Calculations on ScZrAu4 (No. 123) with r2SCAN yield a calculated band gap of 0.00 eV.

Calculations on TiMo3Fe8 (No. 156) with r2SCAN yield a bulk modulus of 182 GPa.

With r2SCAN, we obtain for Ba3CuAu2 (No. 62) a volume of 33.5 Å³/atom.

With r2SCAN, we obtain for YPt6Ga4 (No. 187) (remark: metallic, and in good metals electrons carry most of the heat) a bulk over shear modulus of 3.94, a longitudinal sound speed of 4.15 km/s, a transverse sound speed of 1.80 km/s, a mean sound speed of 2.04 km/s, a Debye temperature of 239 K and a minimum lattice thermal conductivity of 0.67 W/(m K).

With CAM-B3LYP, we obtain for Na2CdGe2Se6 (No. 9) (r2SCAN+rVV10 optimized structure) a calculated band gap of 4.99 eV.

With r2SCAN+SOC, we obtain for p-type carriers in double perovskite NaCa2IO6 (remark: The holes are so heavy that they may hop rather than move in bands, which the calculation assumes) a Seebeck coefficient at 900 K (doping 1e+18 per cm³) of 871 μV/K, a Seebeck coefficient at 900 K (doping 1e+19 per cm³) of 672 μV/K, a Seebeck coefficient at 900 K (doping 1e+20 per cm³) of 474 μV/K and a Seebeck coefficient at 900 K (doping 1e+21 per cm³) of 274 μV/K.

With a dielectric-dependent hybrid+SOC, we obtain for β-Al1.5In0.5O3/β-Al1.25In0.5Ga0.25O3 on β-Ga2O3(001) an electron barrier from the first layer into the second of -0.355 eV, a calculated first layer's gap of 6.107 eV and a calculated second layer's gap of 5.597 eV.

Calculations on MgCd4Hg3Se8 (No. 156) with PET-MAD-S 1.6+D3(BJ) (machine-learned potential) yield a shear modulus (Hill average) of 15.12 GPa, a Young's modulus (Hill average) of 41.19 GPa, an elastic constant C11 of 70.99 GPa, an elastic constant C12 of 41.32 GPa, an elastic constant C13 of 35.92 GPa and an elastic constant C33 of 79.41 GPa.

With r2SCAN+SOC, we obtain for Sr2TaVO6 (No. 87) an orbital moments (spins along c, V) of 0.000 μB.

With r2SCAN, we obtain for La2LuAlO6 (No. 14) a formation energy of -3.66 eV/atom.

With r2SCAN, we obtain for InGa5Sn4 (No. 123) a resistivity times mean free path along worst axis of 7.53 ×10⁻¹⁶ Ω m².

With r2SCAN, we obtain for corundum-type Mg4Ta2O9 an electronic permittivity by r2SCAN of 3.59.

With PBEsol, we obtain for La2NiSb (No. 62) (remark: without LO-TO splitting) a highest zone-center phonon of 182 cm-1.

Calculations on LaRhGa (No. 62) with r2SCAN yield an elastic constant (C11) of 145 GPa, an elastic constant (C12) of 60.4 GPa, an elastic constant (C13) of 76.3 GPa, an elastic constant (C22) of 139 GPa, an elastic constant (C23) of 64.6 GPa and an elastic constant (C33) of 118 GPa.

Calculations on Rb2PuCl6 (No. 186) with r2SCAN+rVV10 yield an electron mass (in the ab plane) of 26 m_e.

Calculations on Fr2(NO2)(NO3) (Ima2) with r2SCAN yield an electron density of states mass of 7.7 m_e, an effective density of conduction states at 300 K of 5.4e+20 per cm³, a distance to the next conduction band of 0.00 eV, a hole mass of 44 m_e, a hole density of states mass of 21 m_e and an effective density of valence states at 300 K of 2.4e+21 per cm³.